Calculated properties

We ran r²SCAN+rVV10 on the (010) surface of Sr2Ag2Hg2Nb3O10 (Cmmm) and found that its specific surface energy is 0.39 J/m^2.
When ZnRhO₃ (zinc rhodium oxide) (C2/m) is calculated with r²SCAN, the rigidity modulus is 40 GPa and the tensile modulus is 111 GPa.